Calculated properties

formula; space group; theory; result
TlLaSe2; P6_3/mmc; r²SCAN+rVV10; "in-plane (ab) electron effective mass 1.0 m_0; me*[001] 1.6 m_0"
C24H14O; P2_1; r²SCAN+rVV10; "me* at 10° from [10−1] 2.9 m_0; electron effective mass along b 10 m_0; me* at 22° from [101] 30 m_0"
Ca2LaTaO6; Pc; r2SCAN; "electron effective mass along b 1.4 m_0; electron effective mass perpendicular to the ab plane 1.9 m_0; electron effective mass along a 2.4 m_0"
K4PaO5; P-1; r2SCAN; "me* at 19° from the (010) plane normal 12 m_0; me* at 8° from [101] 20 m_0; me* at 17° from [1−1−1] 49 m_0"
Ga4GeSb2Te; I-42m; r²SCAN+rVV10; "in-plane (ab) electron effective mass 0.12 m_0; me*[001] 0.14 m_0"
Li2AmF6; P-31m; r2SCAN; "in-plane (ab) electron effective mass 31 m_0; me*[001] 15 m_0"
SrCeP2; R-3m; r²SCAN+rVV10; "in-plane (ab) electron effective mass 33 m_0; me*[001] 18 m_0"
C5H4OS3; P2_1/c; r²SCAN+rVV10; "electron effective mass along b 4.4 m_0; effective electron mass at 4° to the a direction 5.8 m_0; electron effective mass at 4° from c* 23 m_0"
K2ScPuO4; P2/m; r2SCAN; "electron effective mass along b 3.3 m_0; effective mass of conduction electrons along a direction inclined 5° to the reciprocal lattice vector a* 4.5 m_0; effective electron mass at 5° to the c direction 9.1 m_0"
C3H4N4O2; P2_1/c; r²SCAN+rVV10; "electron effective mass along b 3.3 m_0; electron effective mass at 4° from c* 18 m_0"
C14H12CdN6O6; P21/c; r²SCAN+rVV10; "electron effective mass along b 1.7 m_0; me* at 5° from [101] 10 m_0; me* at 7° from [10−1] 33 m_0"
CaIn2I4; C2/m; r²SCAN+rVV10; "effective electron mass at 17° to the a direction 0.88 m_0; electron effective mass along b 0.97 m_0; electron effective mass at 17° from c* 1.5 m_0"
NaCa2YBr8; P2/m; r²SCAN+rVV10; "me* at 20° from [10−1] 2.0 m_0; electron effective mass along b 3.3 m_0; me* at 23° from [101] 7.3 m_0"
C16H20Br6N6O2Re; P-1; r²SCAN+rVV10; "me* at 15° from [101] 3.1 m_0; me* at 12° from [1−1−1] 5.7 m_0; me* at 11° from [11−1] 11 m_0"
SmRhO3; Pnma; r2SCAN; "electron effective mass along a 1.7 m_0; me*[001] 1.8 m_0"
Ca3V2O8; R-3m; r2SCAN; "in-plane (ab) electron effective mass 2.7 m_0; me*[001] 2.7 m_0"
Ca5AsN5; Pbcm; r2SCAN; "electron effective mass along b 0.37 m_0; me*[001] 0.44 m_0; electron effective mass along a 0.50 m_0"
BeSnCl4; Pmn2_1; r²SCAN+rVV10; "electron effective mass along a 0.44 m_0; me*[001] 1.6 m_0; electron effective mass along b 4.0 m_0"
Rb3KTc2O8; P-3m1; r2SCAN; "in-plane (ab) electron effective mass 3.6 m_0; me*[001] 7.5 m_0"
Tl3CmS3; P2_1/m; r²SCAN+rVV10; "electron effective mass along b 0.25 m_0; electron effective mass at 14° from c* 0.29 m_0; effective electron mass at 14° to the a direction 0.58 m_0"
SbO2H5Cl6; C2/c; r²SCAN+rVV10; "effective mass of conduction electrons along a direction inclined 5° to the reciprocal lattice vector a* 0.68 m_0; electron effective mass along b 1.1 m_0; effective electron mass at 5° to the c direction 1.4 m_0"
TlSr2RuO6; C2/m; r2SCAN; "effective electron mass at 13° to the a direction 0.45 m_0; electron effective mass along b 0.54 m_0; electron effective mass at 13° from c* 0.65 m_0"
Y2Br2F; C2/m; r²SCAN+rVV10; "electron effective mass along b 1.0 m_0; me*[001] 1.4 m_0; conduction-band effective mass along the bc-plane normal 12 m_0"
RbFeCrF6; C2; r²SCAN+U; "effective mass of conduction electrons along a direction inclined 11° to the reciprocal lattice vector a* 16 m_0; electron effective mass along b 20 m_0; effective electron mass at 11° to the c direction 23 m_0"
Cs6SrBr8; R-3; r²SCAN+rVV10; "in-plane (ab) electron effective mass 0.42 m_0; me*[001] 0.41 m_0"
LiGa3I4; I4/mmm; r²SCAN+rVV10; "in-plane (ab) electron effective mass 0.25 m_0; me*[001] 0.52 m_0"
Rb3Na2ReO6; C2/m; r2SCAN; "effective electron mass at 7° to the c direction 1.3 m_0; effective mass of conduction electrons along a direction inclined 7° to the reciprocal lattice vector a* 2.4 m_0; electron effective mass along b 8.0 m_0"
Rb2PrGdO4; P-3m1; r2SCAN; "in-plane (ab) electron effective mass 0.69 m_0; me*[001] 1.3 m_0"
C9H13N3O3; P-1; r²SCAN+rVV10; electron effective mass along b 2.1 m_0
Bi3(Se2O5)(SeO3)3F; P2_1; r2SCAN; "electron effective mass along b 1.6 m_0; effective electron mass at 9° to the a direction 2.0 m_0; electron effective mass at 9° from c* 8.8 m_0"
BaMgGeS4; Fdd2; r²SCAN+rVV10; "electron effective mass along b 0.77 m_0; electron effective mass along a 1.2 m_0; me*[001] 2.4 m_0"
C22H36MnN6O12; P-1; r²SCAN+rVV10; "conduction-band effective mass along the bc-plane normal 2.8 m_0; electron effective mass along b 5.1 m_0"